IrRh5Co4 [Cmmm] by PBEsol+DMFT (remark: not the ground state) => Sommerfeld parameter γ 82.14 mJ/(mol K²)
La₂FeGaC [P4/mmm, no. 123] by PBEsol+DMFT => Sommerfeld parameter γ 15.040 mJ/(mol K²)
NbMoVCrC₂ [P4mm, no. 99] by PBEsol+DMFT => Sommerfeld parameter γ 9.072 mJ/(mol K²)
VTiAs₂ [Pmc2₁, no. 26], cell parameters taken from VCrAs₂ by PBEsol+DMFT => Sommerfeld parameter γ 9.384 mJ/(mol K²)
VW [Fd3̄m, no. 227], biaxially strained by +1.5% in the (111) plane by PBEsol+DMFT => Sommerfeld parameter γ 5.290 mJ/(mol K²)
Zr₂IrCo₃ [R3̄m, no. 166] by PBEsol+DMFT => Sommerfeld parameter γ 24.540 mJ/(mol K²)
La₃CoGa₅ [P6̄2m, no. 189] by PBEsol+DMFT => Sommerfeld parameter γ 13.446 mJ/(mol K²)
Co₂Al₂Ga [P3̄m1, no. 164] by PBEsol+DMFT => Sommerfeld parameter γ 15.515 mJ/(mol K²)
NiAuSn₂ [P3̄m1, no. 164] by PBEsol+DMFT => Sommerfeld parameter γ 4.852 mJ/(mol K²)
B19 TiAu by PBEsol+DMFT => Sommerfeld parameter γ 13.040 mJ/(mol K²)
Ni₂SnSb [P6̄m2, no. 187], biaxially strained by +0.75% in the (112̄0) plane by PBEsol+DMFT => Sommerfeld parameter γ 6.272 mJ/(mol K²)
TaV₂N [C2/m, no. 12] by PBEsol+DMFT => Sommerfeld parameter γ 7.332 mJ/(mol K²)
TiOsFeAl [F-43m] by PBEsol+DMFT => Sommerfeld parameter γ 14.448 mJ/(mol K²)
1T-TiTe2 [P-3m1], +0.5% uniaxial strain along [1-100] by PBEsol+DMFT => Sommerfeld parameter γ 3.747 mJ/(mol K²)
Co₄Cu (101̄1) [R3̄m, no. 166], 4.2 Å thin film by PBEsol+DMFT => Sommerfeld parameter γ 121.25 mJ/(mol K²)
NbTaS₂Se₂ [C2/m, no. 12] by PBEsol+DMFT => Sommerfeld parameter γ 8.808 mJ/(mol K²)
YNiHgGe2 [I-4m2], +2.25% biaxial strain in the (001) plane, other dimensions held by PBEsol+DMFT => Sommerfeld parameter γ 3.995 mJ/(mol K²)
Y₂Ni₂Ga [Immm, no. 71] by PBEsol+DMFT => Sommerfeld parameter γ 8.325 mJ/(mol K²)
Nb2Au3 [I4/mmm] by PBEsol+DMFT => Sommerfeld parameter γ 9.200 mJ/(mol K²)
HNiS₂ [Pmn2₁, no. 31] by PBEsol+DMFT => Sommerfeld parameter γ 3.456 mJ/(mol K²)
Rh₂PtNiAl₄ [R3̄m, no. 166], +4.5% shear deformation between [11̄00] and [0001] by PBEsol+DMFT => Sommerfeld parameter γ 10.120 mJ/(mol K²)
Co₂Ag₃Ru₃ [Amm2, no. 38] by PBEsol+DMFT => Sommerfeld parameter γ 40.552 mJ/(mol K²)
cobalt pernitride (CoN2) [P2₁/c, no. 14], cell parameters taken from IrN₂ by PBEsol+DMFT => Sommerfeld parameter γ 13.572 mJ/(mol K²)
HfTi₂CrC₄ (010) [C2/m, no. 12], 4.6 Å thin film by PBEsol+DMFT => Sommerfeld parameter γ 13.288 mJ/(mol K²)